DFT results

compound & space group & functional & result \\
\hline
In4N2AsSb & P-4m2 & MS-B86bl & unit cell volume (Z = 1) 183.9 Å³; volume per atom 22.99 Å³ \\
BaCdPF & P4/nmm & DFT-PBE & unit-cell volume 184.1 Å³; number of formula units Z 2 \\